First-principles data

r²SCAN and r²SCAN+rVV10 run on AlYTe₃ (space group Ama2, No. 40) finished: static permittivity = 10.3
LDA run on PbSiO3 (space group Pm-3m) finished: static permittivity = 54.5